DFT results

| crystal | symmetry | case | theory | remark | result |
|---|---|---|---|---|---|
| Y0.25Al1.75O3 | R-3c | random substitutional alloy | r²SCAN | - | mixing energy 97.4 meV per atom; enthalpic interaction parameter 2.226 eV per shared site; mass density 4.27 g/cm^3; relative excess volume V^E/V_Vegard 0.0 % |
| tetragonal AgIn2AsTe2 | I-4m2 | - | Boltzmann equation in r2SCAN+rVV10 | - | highest-to-lowest directional ratio of lattice thermal conductivity κ_l at 300 K obtained by solving the BTE with r2SCAN force constants 1.80; lowest directional κ_L at 300 K (r2SCAN, phonon BTE) 1.28 W/(m K); average frequency-normalised phonon broadening at 300 K from r2SCAN including dispersion interactions 4.7 %; average κ_L at 300 K (BTE, r2SCAN) 1.97 W/(m K) |
| Sc4AsPSb2 | P4/mmm | - | GGA-PBEsol | - | near-Fermi-level density of states (DOS, window half-width ≈ 0.4 eV) 0.170 states/eV per atom; alloy formation enthalpy from the P4/mmm parent compounds Sc2AsSb and Sc2PSb 1.933 meV per atom |
| r-BS | - | - | r2SCAN+rVV10 | - | maximum phonon frequency 1046 1/cm; average phonon frequency 503 1/cm; Debye characteristic temperature from the first moment of the phonon spectrum 965 K; max. phononic bandgap width 219 1/cm; energy of zero-point lattice vibrations 93.5 meV per atom; c_v at 298 K 0.732 J/g·K |
| CaReF6 | R-3 | - | r²SCAN | - | energy above the ground-state hull 0.0 meV per atom; cohesive energy 4.92 eV/atom; mass density 4.29 g/cm^3; SOC-corrected formation energy -3.050 eV/atom |
| monoclinic BaAl4O7 | C2/c | - | r²SCAN | - | ΔE_f -3.31 eV/atom |
| trigonal SrCaZn2Si2 | P-3m1 | - | r²SCAN | doubtful | room-temperature resistivity 97.9 μΩ·cm |
| orthorhombic Pb2FePuO8 | Cmmm | - | r2SCAN shifted to the HSE06 gap | - | theoretical absorption onset relative to the band gap 0.35 eV; direct absorption edge (α = 10 μm⁻¹) 3.57 eV; direct optical absorption coefficient α at λ = 589 nm 0.00 per μm; theoretical maximum power conversion efficiency of a 0.5 μm thick solar cell from direct absorption 8.6 % |
| rutile ZnF2 | P42/mnm | self-trapped electron | r²SCAN | no self-trapped carrier was found | trapping energy E_trap 0.00 eV |
| monoclinic BaAs2 | Pc | - | GW (G0W0@r2SCAN) | - | theoretical minimum direct band gap 0.95 eV; quasiparticle renormalization factor Z at the VBM 0.74; quasiparticle renormalization factor Z at the CBM 0.76; theoretical band-gap energy (incl. SOC) 0.92 eV; theoretical direct gap E_g,dir with spin-orbit coupling included 0.92 eV |
| NbV2Mo2 | R-3m | - | r²SCAN | - | reflectance trough wavelength 410 nm; reflectance at the local minimum of the reflection spectrum 53 % |
| rhombohedral Li(O2)4 | R-3m | - | r²SCAN | - | DOS at E_F 0.030 per eV per atom |
| orthorhombic LaRhIr | Imma | - | PBEsol + SOC | - | phonon energy at 50% accumulation of the 77 K electrical resistivity 12 meV |
| monoclinic Hf2Zr2WC5 | C2/m | single copper impurity atom | r²SCAN | - | dilute heat of solution of Cu 2.04 eV; copper solution energy E_sol at saturation 2.04 eV; relaxation volume of the Cu solute 8.8 Å³; enthalpy of solution at saturation relative to that from the pure element 0.00 eV |
| orthorhombic NbPd2 | Immm | (110) surface, NbPd2-terminated, with NbPd2 beneath | r²SCAN | - | surface energy per unit area 1.96 J m-2 |
| Sn4GeS4Se6 | Cm | sheet, 1 layer | r2SCAN+D3(BJ) | - | ΔE_f -0.36 eV/atom |
| tetragonal Y3Rh2Au | P4/mmm | - | r²SCAN | - | Fermi-level DOS including spin-orbit effects 0.55 per eV per atom |
| cubic TaCr2Mn | F-43m | - | GGA-PBEsol | - | ΔE_f 0.00 eV/atom |
| MgCdGe2As4 | I-4 | electrons | HSE06 + SOC | - | maximum power factor per unit relaxation time (PF/τ) at 300 K 4.8 ×10¹⁰ W/(m K² s); maximum power factor per unit relaxation time (PF/τ) at 600 K 19 ×10¹⁰ W/(m K² s); maximum power factor per unit relaxation time (PF/τ) at 900 K 44 ×10¹⁰ W/(m K² s) |
| monoclinic WN2O7 | P2_1 | - | r2SCAN+rVV10 | - | volume per atom 12.2 Å³/atom |
| monoclinic Cs2Ca2NpO6 | C2/m | - | r²SCAN | - | effective mass m_n* for electrons 7° away from the a axis 12 m_e; electron effective mass m_e* along the b direction 15 m_e; electron effective mass at 7° from the normal to the ab plane 26 m_e |
| trigonal CsRbSeS | P3m1 | - | r2SCAN+rVV10 | - | average QTAIM atomic volume of Cs 41.0 Å³; average QTAIM atomic volume of Rb 29.1 Å³; average QTAIM atomic volume of Se 40.9 Å³; average QTAIM atomic volume of S 35.4 Å³ |
| tetragonal HfFeGa5 | P4/mmm | - | HSE12s | without LO-TO splitting | top zone-centre optical mode 305 1/cm |
| trigonal RbK2ScV2O8 | P-3m1 | - | r2SCAN+rVV10 | - | magnetic moment 0.00 Bohr magnetons per atom |
| tetragonal YAuOSe | P4/nmm | - | r²SCAN | - | electron effective mass 0.21 m_e |
| La2OSe2 | Pnma | (100) surface, ending in Se over La, from the bulk band edges | r2SCAN+rVV10 | - | surface electron affinity (EA) 2.64 eV |
| inverse perovskite Ba3GeO | Pnma | - | r2SCAN and r2SCAN+rVV10 | - | ε(0) 34.1 |
| a-SiN1.333 | - | interstitial nitrogen, avg. over sites | HSE | this method missed its lab check in oxides; a learned potential made the glass; only 1 of 6 sites gave a value | vertical CTL (-1 → 0) vs. VBM 1.21 eV; vertical transition level (-1 → 0), depth below the conduction band minimum 3.27 eV; vertical CTL (-2 → -1) vs. VBM 0.56 eV; vertical transition level (-2 → -1), depth below the conduction band minimum 3.87 eV |
| tetragonal Ca2Ni7InP3 | I-4m2 | - | r²SCAN | - | volume per atom 14.2 Å³/atom |
| TiV2CN2 | P3m1 | on the lattice of TiW2CN2 | HSE | - | magnetic moment 0.33 Bohr magnetons per atom |
| BiAuS2 | R-3m | - | r2SCAN+rVV10 | - | stiffness coefficient c11 57.0 GPa; stiffness coefficient c12 34.5 GPa; stiffness coefficient c13 59.5 GPa; stiffness coefficient c33 172 GPa; stiffness coefficient c44 1.7 GPa; stiffness coefficient c14 2.7 GPa |
| Cs3YNp2Se6 | C2/m | - | r2SCAN+rVV10 | - | energy above the ground-state hull 2 meV per atom; cohesive energy 4.61 eV/atom; mass density 5.96 g/cm^3; SOC-corrected formation energy -1.846 eV/atom |